Calculated properties

HfZrIn (Ima2, orthorhombic)
functional: LDA
unit cell volume: 254.5 Å³
number of formula units Z: 4